Computed values

crystal & space group & method & remark & result \\
\hline
BaSr$_3$Pd & Pm$\bar{3}$m, No. 221 & DFT-LDA & - & unit-cell volume (5 atoms) 208.9 Å³ \\
Co$_{15}$AgSn$_4$ & P4/mmm, No. 123 & PET-OMat-S (machine-learned potential) & - & unit-cell volume 259.1 Å³; number of formula units Z 1; volume per atom 12.95 Å³ \\
VRe & P2$_1$/m, No. 11 & GGA-PBEsol & - & unit-cell volume (Z = 2) 54.76 Å³ \\
BaCu$_3$Ga$_5$ & P4/mbm, No. 127 & r2SCAN meta-GGA & - & unit-cell volume (72 atoms) 1284 Å³ \\
CsKSn$_2$ & C2/c, No. 15 & r2SCAN meta-GGA & - & unit-cell volume 1455 Å³; number of formula units Z 8 \\
Ca$_2$Y$_3$Mg$_2$ & Cmmm, No. 65 & r2SCAN meta-GGA & - & unit-cell volume (Z = 2) 461.9 Å³; volume per atom 32.99 Å³ \\
Fe$_6$CoMn$_2$Ni$_3$ & P4mm, No. 99 & GGA-PBEsol & doubtful & unit-cell volume (12 atoms) 127.3 Å³; volume per atom 10.61 Å³ \\
Rb3Bi2 & C2/c & GGA-PBE & - & unit-cell volume 976.9 Å³; number of atoms in the cell 20 \\